PBE+U run on SrPb2Cr3O9 [Fmm2] finished: unit cell volume (120 atoms) = 1440 Å³, volume per atom = 12.00 Å³